Within r2SCAN meta-GGA, the neutral Ir vacancy (V_Ir) in Y2Ir3Ge5 (Ibam, no. 72) (site 4a at 0 0 0.25, Ir-rich) is found to have an E_form of 1.29 eV. A neutral Zn self-interstitial (Zn_i) in SrZn4Ge3 (P4/mmm, no. 123) (32-atom cell, from the pure elements) was studied in r2SCAN meta-GGA, where its E_form equals 1.51 eV. Neutral antisite S on the Ag sublattice (S_Ag) in BaLaAgS3 (P21/m, no. 11) (24-atom cell, from the pure elements) was studied in r2SCAN+D3(BJ), where its E_form equals 1.19 eV. Within HSE06 hybrid DFT, a neutral O interstitial (O_i) in Nb4Cr4CN3 (Amm2, no. 38) (24-atom cell, from the pure elements) (remark: doubtful: it includes the strain energy of another functional's geometry) is found to have an E_form of 1.94 eV. Neutral antisite Te on the Pd sublattice (Te_Pd) in Pd3Te8 (R-3, no. 148) (33-atom cell, Pd-rich) was studied in PET-OMAD-S (machine-learned potential), where its E_form equals 2.01 eV. A neutral Al self-interstitial (Al_i) in LaIr2Al3 (Cmcm, no. 63) (24-atom cell, from the pure elements) was studied in PET-MAD-S 1.6 (machine-learned potential), where its E_form equals 1.97 eV. A neutral Ti self-interstitial (Ti_i) in CaMg2Ti2O7 (Imm2, no. 44) (24-atom cell, from the pure elements) was studied in r2SCAN+rVV10, where its E_form equals 1.02 eV. Within rev-vdW-DF2, neutral antisite Ga on the In sublattice (Ga_In) in In2Ga3As3Sb2 (Cm, no. 8) (30-atom cell, from the pure elements) (remark: doubtful: it includes the strain energy of another functional's geometry) is found to have an E_form of -0.30 eV. A neutral N self-interstitial (N_i) in HfNb2VN4 (P3m1, no. 156) (32-atom cell, from the pure elements) was studied in MACE-MPA-0 (machine-learned potential), where its E_form equals 3.43 eV. Within r2SCAN+rVV10, the neutral Te vacancy (V_Te) in beta-As2Te3 (site 6c at 0 0 0.22, Te-rich) is found to have an E_form of 1.04 eV. A neutral K vacancy (18-fold site) in K3Cu3As2 (R-3m) (32-atom cell, from the pure elements) was studied in GGA-PBEsol, where its E_form equals 1.60 eV. Within MACE-MPA-0 (machine-learned potential), the neutral Ir vacancy (V_Ir) in MgIrZn2O6 (R3, no. 146) (40-atom cell, from the pure elements) is found to have an E_form of 7.16 eV. Neutral antisite Te on the Se sublattice (Te_Se) (site 6 of 7) in Pt3ZrTeSe7 (P3m1, no. 156) (36-atom cell, from the pure elements) was studied in r2SCAN+D3(BJ), where its E_form equals 0.84 eV. Within DFT-LDA, a neutral O interstitial in Y2Sc3GaN6 (C2/m) (36-atom cell, from the pure elements) (remark: doubtful: it includes the strain energy of another functional's geometry) is found to have an E_form of -1.69 eV. A neutral N vacancy in CuZn7Ge8N16 (P1) (N-rich) was studied in r2SCAN meta-GGA, where its E_form equals 1.25 eV. The neutral W vacancy (V_W) (site 1 of 2) in W2Ru3Co3 (P-6m2, no. 187) (24-atom cell, from the pure elements) was studied in DFT-LDA (remark: doubtful: it includes the strain energy of another functional's geometry), where its E_form equals 4.40 eV. A neutral Cu vacancy in YCuSb2 (P4/nmm) (Cu-rich) was studied in r2SCAN meta-GGA, where its E_form equals 0.18 eV. A neutral Se vacancy (site 1 of 2) in Zn4Se3Te (Pmm2) (32-atom cell, from the pure elements) was studied in r2SCAN+D3(BJ), where its E_form equals 2.79 eV. Within PET-OMAD-S (machine-learned potential), a neutral He interstitial (He_i) in Mg4Zn3 (P6/mmm, no. 191) (42-atom cell, Zn-rich) is found to have an E_form of 2.04 eV. The neutral N vacancy (V_N) (site 1 of 2) in Y4ZnN3 (P63/mmc, no. 194) (48-atom cell, from the pure elements) was studied in HSE06 hybrid DFT (remark: doubtful: it includes the strain energy of another functional's geometry), where its E_form equals 3.89 eV. Within MACE-MPA-0 (machine-learned potential), a neutral C interstitial in Y2PdAg (P4/mmm) (32-atom cell, from the pure elements) is found to have an E_form of 0.56 eV. A neutral Fe vacancy (next to 11 Fe and 3 Sn) in Fe5Sn (P-3m1) (36-atom cell, Sn-rich) was studied in GGA-PBEsol, where its E_form equals 1.30 eV. A neutral Sr vacancy in SrPd2In5 (Immm) (Sr-rich) was studied in r2SCAN meta-GGA, where its E_form equals 3.30 eV. Within r2SCAN meta-GGA, the neutral Yb vacancy (V_Yb) in YbRu2Si2 (I4/mmm, no. 139) (25-atom cell, from the pure elements) (remark: doubtful) is found to have an E_form of 4.39 eV.